TaCr₂B₆ (P6/mmm) / r2SCAN meta-GGA / formation enthalpy -0.47 eV atom⁻¹
BaPr₂ZnO₅ (I4/mcm) / r2SCAN meta-GGA (remark: 4f levels left out) / energy above the convex hull 0.0 meV/atom / calculated density 6.93 g/cm^3
Y₃Ir₂PdSn₃(11-21) surface (P-62m), top layer Pd, then Sn and, on the other side, top layer 2 Ir, then 2 Y / r2SCAN meta-GGA / average surface energy 1.14 J/m2 / mean tensile surface stress averaged over in-plane directions 1.4 N/m
CuGa₃P₂Se₂ (P-4m2) / HSE06 hybrid DFT / calculated smallest valence-to-conduction band separation at the same k-point 1.57 eV / calculated energy gap including spin-orbit interaction 1.52 eV
MgScIrSi (F-43m) / WC / calculated bandgap energy 0.78 eV
Na2Ag2NpS4 (C2/m) / r2SCAN meta-GGA / magnetic moment per atom 0.00 μB per atom
WPt14Pd (P4/mmm), neutral Pd-on-Pt antisite (site 3 of 5), 32-atom cell, from the pure elements / optB86b-vdW (remark: doubtful: it includes the strain energy of another functional's geometry) / defect formation enthalpy ΔHf -0.03 eV
ScZrZn4 (F-43m) / r2SCAN meta-GGA / main component Vzz of the EFG tensor at Sc 0.00 ×10²¹ V/m² / main component Vzz of the EFG tensor at Zr 0.00 ×10²¹ V/m² / main component Vzz of the EFG tensor at Zn 3.42 ×10²¹ V/m² / EFG asymmetry parameter η at the Zn site 0.00 / size of the Zn NMR quadrupolar coupling CQ 10.1 MHz / position of the highest-frequency peak in the zinc NQR spectrum 3.02 MHz
RbBa₂TaO₅ (Immm) / r2SCAN shifted to the HSE06 gap / absorption threshold for vertical transitions at α = 1 μm⁻¹ 5.21 eV / calculated excess of the optical onset over the energy gap 0.42 eV / absorption threshold for vertical transitions at α = 10 μm⁻¹ 5.45 eV / direct optical absorption coefficient α at λ = 589 nm 0.00 per μm / ideal solar conversion efficiency of a 0.5 micron thick PV cell without phonon-assisted absorption 0.0 %
CuIn₄AlTe₈ (P-42m) / GGA-PBEsol / calculated density 5.658 g/cm^3 / mean distance to the closest neighbouring atom 2.656 Å / unit cell dimension a 6.179 Å / cell length c 12.07 Å / mean distance d_avg of the 4 nearest atoms from the In site 2.815 Å
BaAgGa (P2₁3) / r2SCAN meta-GGA / interband ε2 at 0.5 eV 58 / interband ε2 at 0.75 eV 37 / interband ε2 at 1 eV 28 / interband ε2 at 1.25 eV 25 / interband ε2 at 1.5 eV 25 / interband ε2 at 2 eV 21
Ge(SeO3)2 (Pa-3), interstitial O, in the growth that favours it most / r2SCAN with HSE06 band edges / E_form at the VBM (q = +1) 1.66 eV / E_form at the VBM (q = 0) 3.11 eV / E_form at the VBM (q = -1) 6.82 eV / E_form at the VBM (q = -2) 10.30 eV